r2SCAN+rVV10 gives Bi2ClInS4 (space group C2/m) (at 300 K) a frequency below which heat is carried (50%) of 43 cm-1 and a frequency below which heat is carried (90%) of 175 cm-1.
MS-B86bl predicts that the Vac_V^{×} defect in N4Ta3V (space group P-6m2) (32-atom cell, from the pure elements) (remark: doubtful) has a defect formation energy of 3.95 eV.
r²SCAN gives LaN3Ni (space group Cmmm) a sunlight absorbed by an opaque piece of 54 %, a daylight through a 10 nm film of 35 %, a width of hyperbolic range of 0.00 eV and a mean interband ε2 from 800 to 2500 nm of 23.
r2SCAN+rVV10 with HSE06 band edges gives Sb vacancy in stibnite Sb2S3 (space group Pnma) (site 4c at 0.03 0.25 0.17) a unpaired electrons (charge +3) of 0.00, a unpaired electrons (charge +2) of 1, a unpaired electrons (charge +1) of 0.00 and a unpaired electrons (charge -3) of 0.00.
r²SCAN predicts that F2NaNbO2 (space group P2_1/c) has an electron density of states mass of 8.4 m_e, an effective density of conduction states at 300 K of 6.2e+20 per cm³, a distance to the next conduction band of 0.00 eV, a hole mass of 7.0 m_e, a hole density of states mass of 14 m_e and an effective density of valence states at 300 K of 1.4e+21 per cm³.
r²SCAN predicts that Cu2ScSn2Y (space group P3m1) has a resistivity times mean free path along worst axis of 123 ×10⁻¹⁶ Ω m².
r2SCAN+SOC predicts that electrons in the conduction band of Al3C3Y (space group P6_3/mmc) (remark: The undoped crystal's own electrons and holes change the coefficient by 10 μV/K or more up to 10¹⁸ per cm³ at 300 K, up to 10¹⁹ at 600 K and up to 10²⁰ at 900 K, and the second set's often at heavier doping and lower temperature too. Those values hang on the gap, and on giving electrons and holes the same relaxation time. r2SCAN usually makes a gap too narrow. HSE06 gives these bands a gap of 0.60 eV) has a Seebeck coefficient at 600 K (doping 1e+18 per cm³) of -107 μV/K, a Seebeck coefficient at 600 K (doping 1e+19 per cm³) of -262 μV/K, a Seebeck coefficient at 600 K (doping 1e+20 per cm³) of -184 μV/K and a Seebeck coefficient at 600 K (doping 1e+21 per cm³) of -61 μV/K.
vdW-DF3-opt1 predicts that the (100) face of MoTa (space group P4/nmm) (4.8 Å film) (remark: doubtful) has a density of states within about 0.2 eV of the Fermi level of 1.203 states/eV per atom.